Computed values

* AsP3Rh7 [I4/mmm]: r²SCAN conventional cell volume (44 atoms) 667.5 Å³, volume per atom 15.17 Å³
* Cd3BeS2Te2 [Pm]: r²SCAN conventional cell volume (8 atoms) 215.5 Å³, volume per atom 26.94 Å³
* Al3ReU2 [P63/mmc]: SevenNet-0 (machine-learned potential) conventional cell volume 218.8 Å³, number of formula units Z 2
* AlNaPt3 [P6/mmm]: GGA-PBE conventional cell volume (Z = 2) 175.8 Å³
* Rb2ZrCl4Br2 [I4/m]: r²SCAN conventional cell volume 571.8 Å³, number of atoms in the cell 18, volume per atom 31.76 Å³
* FHO [P212121]: HSE06+D3 conventional cell volume 132.7 Å³, number of formula units Z 4
* B4LiTi [P6/mmm]: r²SCAN conventional cell volume 53.34 Å³, number of atoms in the cell 6
* Ba4ONF2 [P2/m]: r²SCAN conventional cell volume (Z = 1) 175.4 Å³
* BaO7P2Pt [C2/m]: r2SCAN+rVV10 conventional cell volume (Z = 4) 648.6 Å³
* BiPS6Sn [R3]: MACE-MPA-0 (machine-learned potential) conventional cell volume (hexagonal axes, 27 atoms) 620.1 Å³
* AuHf2W [P4/mmm]: HSE conventional cell volume (4 atoms) 75.98 Å³, volume per atom 19.00 Å³
* GeLaNPt [P4/nmm]: HSE conventional cell volume 139.2 Å³, number of atoms in the cell 8
* rock-salt HfN [Fm-3m]: SevenNet-0 (machine-learned potential) conventional cell volume 93.41 Å³, number of formula units Z 4
* Pb4Se3SnTe2 [Cm]: GGA-PBEsol conventional cell volume (20 atoms) 598.4 Å³
* CdCl2-type cadmium bromide [R-3m]: r2SCAN+rVV10 conventional cell volume (hexagonal axes, Z = 3) 259.0 Å³
* Ac2BiI2 [P-3m1]: vdW-DF3-opt2 conventional cell volume (Z = 1) 214.8 Å³
* NaCaYCdF8 [I-4m2]: r²SCAN conventional cell volume 315.6 Å³, number of formula units Z 2
* B17Hf10Pt3 [Cmcm]: r²SCAN conventional cell volume 1316 Å³, number of formula units Z 4, volume per atom 10.97 Å³
* Cu2PbY [Fm-3m]: r²SCAN conventional cell volume 302.3 Å³, number of formula units Z 4, volume per atom 18.89 Å³
* NaTaS3 [R3c]: GGA-PBE conventional cell volume (hexagonal axes) 649.6 Å³, number of atoms in the cell 30
* Cs2LiInCl6 [P-3m1]: r²SCAN conventional cell volume 290.7 Å³, number of formula units Z 1
* CuLiO [I4/mmm]: r²SCAN conventional cell volume (Z = 8) 269.3 Å³, volume per atom 11.22 Å³
* Ge2S5SiSr [Cm]: GGA-PBE conventional cell volume (Z = 2) 412.1 Å³, volume per atom 22.90 Å³
* SSeZn2 [R3m]: Stillinger-Weber (force field) conventional cell volume (hexagonal axes) 257.1 Å³, number of formula units Z 3, volume per atom 21.42 Å³
* ZnPbTeO6 [P312]: GGA-PBEsol conventional cell volume (9 atoms) 107.5 Å³
* Br2SiSr8Te5 [I4/mmm]: r2SCAN+rVV10 conventional cell volume 1138 Å³, number of atoms in the cell 32
* Cl6CrCs2 [Fm-3m]: r2SCAN+U conventional cell volume 1085 Å³, number of atoms in the cell 36, volume per atom 30.15 Å³
* Au3AgZn2 [P4/mmm]: r2SCAN+rVV10 conventional cell volume 95.66 Å³, number of atoms in the cell 6
* KSbSe2 [P-1]: r2SCAN+rVV10 conventional cell volume (16 atoms) 483.7 Å³
* GaNi [P6/mmm]: r²SCAN conventional cell volume 83.22 Å³, number of atoms in the cell 6, volume per atom 13.87 Å³
* F2INa [P63/mmc]: vdW-DF3-opt1 conventional cell volume 162.7 Å³, number of atoms in the cell 8
* OTl [I4/mmm]: MACE-MPA-0+D3(BJ) (machine-learned potential) conventional cell volume 165.5 Å³, number of formula units Z 4